Calculated properties

| formula | symmetry | system | functional | remark | result | observed |
|---|---|---|---|---|---|---|
| Ga2YbSe4 | Cccm | - | r²SCAN+rVV10 | - | states at the Fermi level per eV per atom of its element (Yb 5d) 0.002; states at the Fermi level per eV per atom of its element (Yb 4f) 1.38; states at the Fermi level per eV per atom of its element (Ga 4s) 0.002; states at the Fermi level per eV per atom of its element (Ga 4p) 0.001; states at the Fermi level per eV per atom of its element (Se 4p) 0.002 | - |
| TaGaPtTe5 | P-3m1 | - | r²SCAN+rVV10 | the magnetic order is undecided | net magnetic moment 0.08 μB/atom | - |
| Ru | Fm-3m | - | HSE06 | doubtful: it includes the strain energy of another functional's geometry | energy relative to the hcp structure 122.6 meV/atom | - |
| LaSb5O12 | R-3m | electron carriers | HSE06 + SOC | - | highest power factor over relaxation time (300 K) 20 ×10¹⁰ W/(m K² s); highest power factor over relaxation time (600 K) 32 ×10¹⁰ W/(m K² s); highest power factor over relaxation time (900 K) 35 ×10¹⁰ W/(m K² s) | - |
| TaNi6Zn | P-6m2 | - | r²SCAN+rVV10 | - | density of states within about 0.2 eV of the Fermi level 0.665 states/eV per atom | - |
| RbTaTeO6 | Imma | - | r2SCAN | - | energy above hull 0.0 meV/atom; cohesive energy 5.26 eV/atom; density 5.99 g/cm³; formation energy with spin-orbit coupling -2.138 eV/atom | - |
| BaVO2H | P4/mmm | - | PBEsol+DMFT | - | largest lasting moment of a d shell in the paramagnet 1.931 μB; largest instantaneous moment of a d shell 2.220 μB | - |
| Zn3Au2Pd2 | C2/m | - | r2SCAN | - | resistivity times mean free path along worst axis 15.0 ×10⁻¹⁶ Ω m² | - |
| Hf7Sc | Immm | - | r2SCAN | - | mean Bader charge (Sc) 1.35 e; mean Bader charge (Hf) -0.19 e | - |
| FeRbF6 | R-3m | magnetic moments in a 120° spiral | HSE06 | - | calculated band gap 3.65 eV | - |
| Al3InAs2P2 | P3m1 | - | rMS-RPBEl | - | formation energy -0.47 eV/atom | - |
| junction between KNbO3 and CaZr0.75Ti0.25O3, pseudomorphic on YScO3(001) | - | - | a dielectric-dependent hybrid + SOC | this method failed a lab check: barrier for electrons | electron barrier from the first layer into the second 1.703 eV | - |
| Ga2SrSi2O8 feldspar | - | point defect Ga_Sr, in the growth regime where the defect forms most readily | r²SCAN with HSE06 band edges | - | formation energy with Fermi level at valence band top (charge +1) -0.46 eV; formation energy with Fermi level at valence band top (charge 0) 2.98 eV; formation energy with Fermi level at valence band top (charge -1) 6.07 eV | - |
| MnSiO3 | P21/c | - | rVV10 | - | bulk modulus 84 GPa | bulk modulus = 102 GPa (clinopyroxene P21/c) |
| C8H16Au2N8Ni | C2/m | - | r²SCAN+rVV10 | - | electron mass (at 2° from c) 0.18 m_e; electron mass (along b) 1.9 m_e; electron mass (at 2° from the normal to the bc plane) 3.0 m_e | - |
| Li5Ge3 | P6_3/mcm | - | r2SCAN | - | density 3.18 g/cm³; energy above competing phases 123 meV/atom; cohesive energy 2.68 eV/atom; states at Fermi level 0.32 per eV per atom | - |
| a-HfSiO4 with a BaMg overlayer | - | - | r²SCAN with HSE06 band edges | a learned potential made the glass; doubtful | hole barrier 5.163 eV | - |
| CuCo | P-6m2 | under 2 GPa | LAK | - | density of states within about 0.2 eV of the Fermi level 0.441 states/eV per atom; mean Fermi velocity 5.691 10⁵ m/s; spin polarisation near the Fermi level -40.60 %; largest spin moment on one atom 1.940 μB | - |
| ZnMgO2 | R-3m | electron carriers | HSE06 + SOC | - | Seebeck coefficient at 900 K (doping 1e+18 per cm³) -483 μV/K; Seebeck coefficient at 900 K (doping 1e+19 per cm³) -288 μV/K; Seebeck coefficient at 900 K (doping 1e+20 per cm³) -117 μV/K | - |
| CaSr2BaSb2O | I4mm | - | HSE06 + SOC | - | undoped conductivity over relaxation time (600 K) 1.7e-05 ×10¹⁸ per Ω m s; undoped conductivity over relaxation time (900 K) 0.0019 ×10¹⁸ per Ω m s | - |
| AgCdInSe3 | Cm | interstitial H, in the growth that favours it most | r²SCAN+rVV10 with HSE06 band edges | - | formation energy with Fermi level at valence band top (charge +1) 0.77 eV; formation energy with Fermi level at valence band top (charge 0) 1.50 eV; formation energy with Fermi level at valence band top (charge -1) 2.81 eV | - |
| MnNaGe2O6 | C2/c | - | r²SCAN+U | - | other spins edge below the valence band top 1.27 eV; other spins edge above the conduction band bottom 1.87 eV | - |
| AgMg4Ca | Pmma | - | r2SCAN | - | electrons per atom (filled shells, Ag 4d) 9.9; band centre from the Fermi level (filled shells, Ag 4d) -5.54 eV | - |
| WHf3Ca3N8 | R-3m | - | r²SCAN shifted to the HSE06 gap | - | refractive index at 589 nm (across c) 3.37; refractive index at 589 nm (along c) 2.92 | - |
| ErPrS3 | P2_1/m | - | r2SCAN | - | formation energy -2.41 eV/atom | - |
| NaBa2Nb5O15 | P4bm | - | r2SCAN | - | distance to the next valence band 0.00 eV | - |
| Fm-3m Al(110) on P63/m Si3N4(10-10), fit 2 | - | - | r²SCAN+rVV10 | this method failed a lab check: work of separation | work of separation 2.75 J/m² | - |
| Zn7MgSe8 | F-43m | - | r2SCAN | - | Frohlich mass (hole) 0.70 m_e; Frohlich mass (electron) 0.13 m_e | - |
| PbAlBa2S6 | P4/mmm | - | MACE-MPA-0 (machine-learned potential) | - | volume 25.6 Å³/atom | - |
| Ru4LaP3 | P4/mmm | - | r2SCAN | - | formation energy -0.87 eV/atom | - |
| WAlInO6 | P-31c | ε_biax = +2.4% in the (11-20) plane, all other strains zero | PBEsol | - | energy relative to the unstrained cell 13.66 meV/atom; mean in-plane stress, positive in tension 8.299 GPa | - |
| SnAlAgSe4 | I-4 | - | r²SCAN and r²SCAN+rVV10 | - | static dielectric constant 9.7 | - |